Simulation summary

* amorphous silicon-carbon-nitrogen-hydrogen (33 at.% Si, 11 at.% C, 28 at.% N and 28 at.% H, density 2.725 g/cm³): r2SCAN+rVV10 (remark: a learned potential made the glass) harmonic heat capacity (500 K) 1.14 J/(g K), harmonic heat capacity (600 K) 1.25 J/(g K)
* C14H26N2O10 (P1): r2SCAN+rVV10 hole mass (along a) 1.9 m_e, hole mass (at 9° from b) 20 m_e
* RuCo5Al4 (P4/mmm, #123), at 5 GPa: PBEsol+SOC density of states within about 0.2 eV of the Fermi level 0.692 states/eV per atom, largest spin moment on one atom 0.711 μB, largest orbital moment on one atom, in size 0.026 μB
* Fe2NiSn (F-43m): DFT (r2SCAN) magnetic moment 1.4 μB per atom
* Ca3MnN4 (Pnma): DFT (r2SCAN) states at the Fermi level 0.27 per eV per atom
* CdZn2Ga4Ge3N10 (P2_1, #4): hybrid DFT (HSE06) volume 12 Å³ per atom
* Tc2O3F2 (P-1, #2): DFT (r2SCAN) electron mass (at 5° from [11−1]) 0.96 m_e, electron mass (at 7° from [111]) 1.6 m_e, electron mass (at 9° from [1−10]) 3.5 m_e
* Cs3TmBi2S6 (C2/m, #12): r2SCAN+rVV10 (remark: 4f levels left out) calculated least direct gap 2.27 eV
* ZnFe2(SeO3)4 (Pc, #7): r2SCAN+U formation energy -1.2 eV per atom
* Hf4AuInN2 (P-6m2, #187): DFT (r2SCAN) permittivity at 633 nm (ε1) -4.4, permittivity at 633 nm (ε2) 23
* Ba2Sr(CO3)3 (P6_3mc, #186): DFT (r2SCAN) formation energy -2.4 eV per atom
* HfAgGe (I4/mmm, #139): DFT (r2SCAN) field gradient Vzz (Ge) 7.51 ×10²¹ V/m², field gradient's asymmetry (Ge) 0.00, quadrupole coupling size (Ge) 35.6 MHz, highest NQR line (Ge) 5.93 MHz
* crystalline IrTa/amorphous Al2O3 gate stack, interfacial oxygen 4.5 nm⁻²: r2SCAN with HSE06 band edges (remark: a learned potential made the glass; doubtful) hole barrier 3.586 eV
* NbMnPt2 (I4/mmm, #139): hybrid DFT (HSE06) (remark: not the ground state) lowest optical phonon at the zone centre (negative if imaginary) 122.7 cm⁻¹
* ilmenite NiTiO3 (R-3, #148): PBEsol+DMFT (remark: not the ground state) largest lasting moment of a d shell in the paramagnet 1.845 μB, largest instantaneous moment of a d shell 1.891 μB
* hexagonal CuI(0001)A/WS2(0001) interface: r2SCAN+rVV10 work of separation 0.301 J/m², shortest distance across 2.29 Å, interface dipole 0.571 eV
* Gd3SbO7 (Cmcm, #63): DFT (r2SCAN) calculated band gap 3.6 eV
* NiRuSbO6 (P-31c, #163), at T = 600 K: r2SCAN+U lattice thermal conductivity 5.0 W/(m K), isotopically pure lattice thermal conductivity 5.1 W/(m K), lattice thermal conductivity in 100 nm grains 3.7 W/(m K), lattice thermal diffusivity 1.5 mm²/s, isochoric heat capacity 3.44 MJ/(m³ K), heat capacity weighted anharmonic linewidth percent of frequency 2.7
* La4Al2O9 (P2_1/c, #14), Mg replacing La, crystallographic site 4e at (0.47, 0.58, 0.19), synthesis conditions most favoring the defect: r2SCAN with HSE06 band edges formation energy with Fermi level in mid gap 1.47 eV
* YZrAs2 (P4/mmm, #123): DFT (r2SCAN) wavelength (dip in reflectance) 660 nm, reflectance (dip in reflectance) 33 %
* Tl2F5 (C2/c): hybrid DFT (HSE06) calculated band gap 0.0 eV
* Mg6Si2NF (Fm-3m, #225): DFT (PBEsol) bulk modulus 72 GPa
* NaLi3CuAgSb2 (Pmm2, #25), (1 0 1) face: r2SCAN+rVV10 (remark: may be polar) surface energy 0.6 J/m²
* LiLa2Ir4Ge3 (P-4m2): DFT (r2SCAN) field gradient Vzz (Li) 0.05 ×10²¹ V/m², field gradient's asymmetry (Li) 0.00, quadrupole coupling size (Li) 0.046 MHz, highest NQR line (Li) 0.023 MHz, field gradient Vzz (La) -7.14 ×10²¹ V/m²
* Fe(110)/Nb(110) interface: r2SCAN+rVV10 work of separation 4.80 J/m², shortest distance across 2.60 Å, contact potential 0.30 eV
* KAuO2(011)/cubic C(111) interface: r2SCAN+rVV10 shortest distance across 1.34 Å
* C6H10N3O6PZn (P-1, #2): r2SCAN+rVV10 electron effective mass 8.60 electron masses
* Ba2Bi2TiNb2O12 (Fmm2, #42): hybrid DFT (HSE06) calculated least direct gap 4.02 eV, calculated band gap with spin-orbit coupling 3.84 eV, density 6.95 g/cm³, energy above competing phases 7 meV/atom
* Ru5GaGe4 (P4/mmm): DFT (r2SCAN) mean Bader charge (Ru) -0.43 e, mean Bader charge (Ga) 0.56 e, mean Bader charge (Ge) 0.40 e
* Na5AuO4 (C2/m, #12): DFT (r2SCAN) vibrational free energy (50 K) 51 meV/atom, vibrational free energy (100 K) 49 meV/atom, vibrational free energy (200 K) 38 meV/atom, vibrational free energy (298 K) 18 meV/atom, vibrational free energy (600 K) -83 meV/atom, vibrational free energy (1000 K) -275 meV/atom
* Tl2CaIrO6 (P21/c): DFT (r2SCAN) states at the Fermi level 0.20 per eV per atom
* Cd3HgSb4P4 (R3m): hybrid DFT (HSE06) calculated band gap 0.0 eV